First-principles data

| formula | symmetry | method | remark | result |
|---|---|---|---|---|
| AgCuZnSiS4 | I-4 | HSE03+SOC | - | unit-cell volume 314.8 Å³; number of atoms in the cell 16 |
| rutile SnO2 | P42/mnm | PET-MAD-S 1.6 (machine-learned potential) | - | conventional cell volume (6 atoms) 72.53 Å³ |
| TiTaPtS6 | P1 | rev-vdW-DF2 | doubtful: it relaxed to a cell whose proportions differ from the given one's by over 8% | unit cell volume (9 atoms) 173.7 Å³ |
| SrTiP2O8 | P-3 | HISS+SOC | - | unit cell volume 152.3 Å³; number of atoms in the cell 12 |
| Cd4Br3Cl5 | Pm | r²SCAN+D4 | - | volume of the conventional unit cell 321.4 Å³; number of formula units Z 1 |
| ordered In0.5Al0.125Ga0.375P0.75As0.25 | Pm | SevenNet-l3i5 (machine-learned potential) | - | conventional cell volume 390.0 Å³; number of atoms in the cell 16; volume per atom 24.37 Å³ |
| C14 TiZn2 | - | DFT (r2SCAN) | - | unit cell volume (12 atoms) 177.0 Å³ |
| Ge5Sn | I-4m2 | DFT (PBEsol) | - | unit-cell volume (Z = 2) 296.1 Å³ |
| Mn3Cr3Ge2 | R32 | DFT (PBEsol) | - | volume of the unit cell (hexagonal axes) 271.9 Å³; number of atoms in the cell 24 |
| Cd4Se3S | P-43m | rev-vdW-DF2 | - | volume of the conventional unit cell 229.5 Å³; number of formula units Z 1 |
| HfSiO4 (hafnium(IV) silicate) | F-43m | DFT (r2SCAN) | - | cell volume V 548.3 Å³; number of atoms in the cell 24 |
| ZrIrFe | Imma | DFT (PBEsol) | - | unit cell volume 182.7 Å³; number of atoms in the cell 12 |
| Y5Pb2O12 | C2/m | SevenNet-0 (machine-learned potential) | - | cell volume V 558.3 Å³; number of formula units Z 2 |
| Pd7In | I4/mmm | DFT (r2SCAN) | - | unit-cell volume 246.7 Å³; number of formula units Z 2 |
| NaLiHSiB3O8 | P21/c | RPBE | - | volume of the unit cell (Z = 4) 645.6 Å³; volume per atom 10.76 Å³ |
| Ga2V4O9 | P-3c1 | DFT (r2SCAN) | - | cell volume V 297.9 Å³; number of atoms in the cell 30 |
| MgTiIrZn | F-43m | DFT (PBEsol) | - | unit cell volume (Z = 4) 238.3 Å³ |
| rutile titanium(IV) oxide | - | MACE-MPA-0 (machine-learned potential) | - | unit cell volume 64.08 Å³; number of formula units Z 2 |
| KSb5S8 | Pc | r²SCAN+rVV10 | - | unit cell volume 1446 Å³; number of atoms in the cell 56 |
| InPaO4 | I41/amd | DFT (r2SCAN) | - | unit cell volume (24 atoms) 297.8 Å³ |
| BaSnPb2O6 | P4/mmm | DFT (PBEsol) | - | unit cell volume 154.4 Å³; number of atoms in the cell 10; volume per atom 15.44 Å³ |
| BaPbTi2O6 | Pmm2 | MACE-MPA-0 (machine-learned potential) | - | unit cell volume 140.6 Å³; number of atoms in the cell 10 |
| SrMg2Cd4 | I4/mmm | DFT (r2SCAN) | - | cell volume V (14 atoms) 334.5 Å³ |
| Cd3Zn2S3Te2 | I-4m2 | PBEsol+D3 | - | volume of the unit cell 511.9 Å³; number of formula units Z 2; volume per atom 25.59 Å³ |
| Cu2TcI6 | R-3 | r²SCAN+rVV10 | - | volume of the unit cell (hexagonal axes) 855.9 Å³; number of formula units Z 3 |
| P4OS3 | R3m | r²SCAN+D4 | - | volume of the unit cell (hexagonal axes, Z = 3) 538.6 Å³ |
| LuCo2Tl | Pmma | DFT (PBEsol) | - | volume of the unit cell (8 atoms) 136.1 Å³ |
| zinc-blende AlAs | F-43m | PET-OMat-S+D3(BJ) (machine-learned potential) | - | cell volume (8 atoms) 182.3 Å³ |
| YZrSb | I4/mmm | r²SCAN+rVV10 | - | unit cell volume (12 atoms) 301.7 Å³ |
| HgCdTe2 | Pbam | HSE06+D3 | - | unit cell volume 523.2 Å³; number of formula units Z 4; volume per atom 32.70 Å³ |
| GeHf2N4 | P21/m | DFT (PBEsol) | - | unit cell volume (Z = 2) 203.4 Å³; volume per atom 14.53 Å³ |
| CdZn2O3 | P3m1 | MACE-MPA-0 (machine-learned potential) | - | volume of the unit cell 82.94 Å³; number of formula units Z 1; volume per atom 13.82 Å³ |